First-principles data

Task: estimate the PBEsol+DMFT result for Ti2Cl3Br3 in Amm2.
Answer: largest persistent d-electron local moment in the paramagnet 0.519 μB, max. d-shell μ_inst 1.428 μB and m*/m_band 1.592

Task: estimate the PBEsol+DMFT result for V4CN in C2/m.
Answer: largest persistent d-electron local moment in the paramagnet 0.122 μB, max. d-shell μ_inst 1.800 μB and m*/m_band 1.267

Task: estimate the PBEsol+DMFT result for Ti3Te4 in R-3 (biaxially strained by -2% in the (0001) plane).
Answer: largest persistent d-electron local moment in the paramagnet 0.286 μB and max. d-shell μ_inst 1.625 μB

Task: estimate the PBEsol+DMFT result for FeRuAlP in Pmm2 (superlattice period 2 + 2).
Answer: largest persistent d-electron local moment in the paramagnet 1.432 μB, max. d-shell μ_inst 2.130 μB and m*/m_band 1.942

Q: What does PBEsol+DMFT give for TiMoS2Te2 in P-6m2?
A: The largest persistent d-electron local moment in the paramagnet is 0.214 μB, the max. d-shell μ_inst is 1.753 μB and the m*/m_band is 1.123.

Task: estimate the PBEsol+DMFT result for PdPt3Ag in C2/c.
Answer: largest persistent d-electron local moment in the paramagnet 0.096 μB, max. d-shell μ_inst 0.766 μB and m*/m_band 1.037